Calculated properties

Compound	Space group	System	Functional	Remark	Result
C6H8K2O8	P21/c	-	r²SCAN+rVV10 shifted to the HSE06 gap	-	refractive index nb at 589 nm 1.56; refractive index at 589 nm at 7° to the c axis 1.60; refractive index at 589 nm nearly normal to the bc plane 1.66
Ag2MgSiTe4	I-42m	V on Mg's site, in the growth that favours it most	r²SCAN+rVV10 with HSE06 band edges	further charges may be stable	defect formation energy of the +1 charge state for EF at the valence band edge 0.72 eV; defect formation energy of the 0 charge state for EF at the valence band edge 1.13 eV; defect formation energy of the -1 charge state for EF at the valence band edge 2.57 eV; defect formation energy of the -2 charge state for EF at the valence band edge 4.45 eV
LiAcO2	Cmcm, no. 63	-	r²SCAN	-	hole eff. mass (c direction) 0.78 m₀; effective mass of holes in the a direction 1.3 m₀; b-axis hole effective mass 1.5 m₀
KNbO3	P4mm	+1.8% shear strain between [110] and [001]	TPSS	-	calculated band gap Eg 2.13 eV
monoclinic ZrSe3(001) covered by orthorhombic Pd3S(001)	-	-	r²SCAN+rVV10	-	shortest nearest-neighbor distance across the interface 2.43 Å
Mn4Rh4CuIr3Si4	P-43m	-	SCAN+rVV10	-	DOS within ~0.4 eV of EF 0.306 states/eV per atom; spin polarization near the Fermi level 41.74 %; largest local spin magnetic moment μ_spin 3.799 μ_B
Ni5Cu2Sb	I4/mmm, no. 139	-	r²SCAN	-	Sb quadrupolar coupling constant CQ (absolute value) 19.0 MHz; highest zero-field quadrupole resonance frequency of the Sb nuclei 5.71 MHz
C8H4N2O2	P21/c	-	r²SCAN+rVV10	-	VB1–VB2 splitting 0.00 eV
SrNiPdAs2	P4/nmm, no. 129	-	r²SCAN	-	E_f -0.73 eV per atom
K2CuBr5	I4mm	-	r²SCAN+rVV10	-	calculated band gap Eg 0.41 eV
C24H36N10Ni	P-1, no. 2	-	r²SCAN+rVV10 shifted to the HSE06 gap	-	photon energy at which the direct absorption coefficient reaches 1 μm⁻¹ 3.87 eV; calculated offset of the absorption onset above the band gap 0.18 eV; photon energy at which the direct absorption coefficient reaches 10 μm⁻¹ 4.52 eV; direct absorption coefficient at 589 nm 0.00 per μm; ideal solar cell efficiency for a 0.5 μm thick absorber with direct absorption only 0.1 %
SrOs2P2	I4/mmm, no. 139	-	r²SCAN	-	interband ε2 averaged over 800–2500 nm 14
Pb2Se5	P1, no. 1	-	r²SCAN+rVV10	-	density-of-states mass of conduction electrons 1.2 m₀; conduction-band effective DOS at 300 K 3.1e+19 cm^-3; ΔE to next CB 0.46 eV; hole effective mass 0.53 m₀; hole density-of-states effective mass 0.65 m₀; valence band effective density of states Nv at 300 K 1.3e+19 cm^-3
Sc3Ru2Ir	P4/mmm, no. 123	-	GGA-PBEsol	-	polycrystalline Poisson's ratio ν (Hill average) 0.316; speed of sound (longitudinal, polycrystalline) 5.302 km/s; shear sound speed (polycrystalline) 2.751 km/s; Debye characteristic temperature from elastic data 364.2 K
PbLa2F8	C2/m, no. 12	-	HSE	-	calculated minimum direct energy gap 7.01 eV; calculated band gap in the presence of spin-orbit coupling 6.34 eV; calculated smallest direct gap including spin–orbit coupling (SOC) 6.34 eV
Nb10Ga6C	P-31m, no. 162	-	r²SCAN	-	Nb–C nearest-neighbor distance 2.25 Å; nearest-neighbour Nb–Nb distance 2.64 Å; Nb–Ga nearest-neighbor distance 2.70 Å